{"compound": "HfZrO4", "space_group": "Pc", "system": "Al on Zr's site next to Sr on Hf's site, an ordered alloy", "method": "r2SCAN", "remark": "the host may rearrange around Al_Zr–Sr_Hf(-1)", "pairing energy (positive = bound) for (Al_Zr-Sr_Hf) (q = -1) formed from Al_Zr (q = -1) + Sr_Hf (q = 0) [eV]": 1.19}
{"compound": "hafnium oxide", "space_group": "Pca2_1, #29", "system": "Ti dopant on a Hf site next to a Sc dopant on a Hf site", "method": "PBE0", "remark": "the host may rearrange around Sc_Hf–Ti_Hf(+1); the host may rearrange around Sc_Hf(+1)", "pairing energy (positive = bound) for (Sc_Hf-Ti_Hf) (q = +1) formed from Sc_Hf (q = +1) + Ti_Hf (q = 0) [eV]": 0.19}
{"compound": "wurtzite aluminum nitride", "system": "Zr dopant on an Al site next to a B dopant on an Al site", "method": "r2SCAN", "pairing energy (positive = bound) for (B_Al-Zr_Al) (q = +2) formed from B_Al (q = +1) + Zr_Al (q = +1) [eV]": -0.10, "pairing energy (positive = bound) for (B_Al-Zr_Al) (q = +1) formed from B_Al (q = 0) + Zr_Al (q = +1) [eV]": 0.18, "pairing energy (positive = bound) for (B_Al-Zr_Al) (q = 0) formed from B_Al (q = 0) + Zr_Al (q = 0) [eV]": 0.50, "pairing energy (positive = bound) for (B_Al-Zr_Al) (q = -1) formed from B_Al (q = 0) + Zr_Al (q = -1) [eV]": 0.75}
{"compound": "2H-molybdenum disulfide", "space_group": "P6_3/mmc, #194", "system": "Mo vacancy next to a Se dopant on a S site", "method": "HSE06", "pairing energy (positive = bound) for EF at the VBM [eV]": 0.18, "pairing energy (positive = bound) for EF at midgap [eV]": 0.13, "pairing energy (positive = bound) for neutral pair from neutral constituents [eV]": 0.18}